DFT results

1. BeCu3S4 (P-43m): PBEsol+DMFT coefficient of the T-linear term in the electronic heat capacity 9.040 mJ/(mol K²)
2. ReRu₂Sb (I4/mmm): PBEsol+DMFT coefficient of the T-linear term in the electronic heat capacity 11.348 mJ/(mol K²)
3. Mn₃Ni (Pm-3m): PBEsol+DMFT (remark: doubtful: the result may owe much to the strain of another method's geometry) coefficient of the T-linear term in the electronic heat capacity 26.460 mJ/(mol K²)
4. CrCl₆ (P-31m): PBEsol+DMFT coefficient of the T-linear term in the electronic heat capacity 21.112 mJ/(mol K²)
5. ZrPdP (P-62m): PBEsol+DMFT coefficient of the T-linear term in the electronic heat capacity 5.358 mJ/(mol K²)
6. VGaRu₂ (P4/mmm): PBEsol+DMFT coefficient of the T-linear term in the electronic heat capacity 4.716 mJ/(mol K²)
7. La2NiZn (Amm2): PBEsol+DMFT coefficient of the T-linear term in the electronic heat capacity 9.640 mJ/(mol K²)
8. PtPd₂Si₄ (R-3m), at 3 GPa: PBEsol+DMFT coefficient of the T-linear term in the electronic heat capacity 5.411 mJ/(mol K²)
9. NbCoNiAl (110) (F-43m), 4.2 Å film: PBEsol+DMFT coefficient of the T-linear term in the electronic heat capacity 25.772 mJ/(mol K²)
10. RhPt₃ (Pmmm): PBEsol+DMFT coefficient of the T-linear term in the electronic heat capacity 21.648 mJ/(mol K²)
11. LaNi₂Sb₂ (I4/mmm): PBEsol+DMFT coefficient of the T-linear term in the electronic heat capacity 4.985 mJ/(mol K²)
12. Co₃Ni₃Pt₂ (Pmmm): PBEsol+DMFT coefficient of the T-linear term in the electronic heat capacity 167.36 mJ/(mol K²)
13. TiCoNiZn (I-4m2): PBEsol+DMFT coefficient of the T-linear term in the electronic heat capacity 7.096 mJ/(mol K²)
14. Y₂AlCo₃ (R-3m), on the lattice of Y2FeCo3: PBEsol+DMFT coefficient of the T-linear term in the electronic heat capacity 17.220 mJ/(mol K²)
15. Pt₃Zn₂, thin film exposing the (0001) face, about 11 Å thick ({111} on the underlying cubic axes), with Rh for the outermost Pt: PBEsol+DMFT coefficient of the T-linear term in the electronic heat capacity 14.365 mJ/(mol K²)
16. YNiS3 (Pnma): PBEsol+DMFT coefficient of the T-linear term in the electronic heat capacity 5.525 mJ/(mol K²)
17. Hf₄NiAl (I422): PBEsol+DMFT coefficient of the T-linear term in the electronic heat capacity 17.550 mJ/(mol K²)
18. WCrNi₆ (Pmm2), -2% uniaxial strain along [010]: PBEsol+DMFT coefficient of the T-linear term in the electronic heat capacity 27.712 mJ/(mol K²)
19. Co4Ga3Ge (P4/mmm), (110) surface, 4.0 Å film: PBEsol+DMFT coefficient of the T-linear term in the electronic heat capacity 81.20 mJ/(mol K²)
20. NbMoCuAl₃ (P6₃mc): PBEsol+DMFT coefficient of the T-linear term in the electronic heat capacity 4.656 mJ/(mol K²)
21. CoAu₅Ga₂Bi₂ (P3m1): PBEsol+DMFT coefficient of the T-linear term in the electronic heat capacity 12.23 mJ/(mol K²)
22. HfVS₂Te₂ (P-3m1), on the lattice of HfSnS2Te2: PBEsol+DMFT coefficient of the T-linear term in the electronic heat capacity 102.66 mJ/(mol K²)
23. TiTaWAl (P4mm): PBEsol+DMFT coefficient of the T-linear term in the electronic heat capacity 6.276 mJ/(mol K²)
24. MnIr8 (I4/mmm): PBEsol+DMFT coefficient of the T-linear term in the electronic heat capacity 33.597 mJ/(mol K²)
25. CoPtNi3Al3 (P4mm): PBEsol+DMFT coefficient of the T-linear term in the electronic heat capacity 11.960 mJ/(mol K²)
26. Fe₂ZnSi (P4/mmm), +1.5% uniaxial strain along [001]: PBEsol+DMFT coefficient of the T-linear term in the electronic heat capacity 27.796 mJ/(mol K²)
27. Co2Pt3Cu7 (Cmmm): PBEsol+DMFT coefficient of the T-linear term in the electronic heat capacity 166.3 mJ/(mol K²)
28. YScTi (I4mm): PBEsol+DMFT coefficient of the T-linear term in the electronic heat capacity 12.885 mJ/(mol K²)
29. Ba2MoO4 (I4/mmm), (001) surface, 20.2 Å film: PBEsol+DMFT coefficient of the T-linear term in the electronic heat capacity 16.744 mJ/(mol K²)
30. Ta₂WMn (110) (Fm-3m), 6.6 Å film: PBEsol+DMFT coefficient of the T-linear term in the electronic heat capacity 24.044 mJ/(mol K²)
31. PtNi₂ (P-3m1): PBEsol+DMFT coefficient of the T-linear term in the electronic heat capacity 39.06 mJ/(mol K²)
32. HfNbSi₂C₄ (P3m1), -0.75% biaxial strain in the (0001) plane: PBEsol+DMFT coefficient of the T-linear term in the electronic heat capacity 8.464 mJ/(mol K²)